Q: What does MACE-MPA-0 (machine-learned potential) give for tetragonal TiBaO3?
A: The unit cell volume is 67.18 Å³ and the number of atoms in the cell is 5.

Task: estimate the r2SCANh result for CaC2 in I4/mmm.
Answer: unit cell volume 95.64 Å³ and number of atoms in the cell 6

Q: What does GFN1-xTB (tight binding) give for ScB4P5 in R3m, No. 160?
A: The unit cell volume (hexagonal axes) is 402.1 Å³ and the number of formula units Z is 3.

Q: What does r2SCAN give for Tl7Tm in Im-3m, No. 229?
A: The unit cell volume is 453.4 Å³ and the number of atoms in the cell is 16.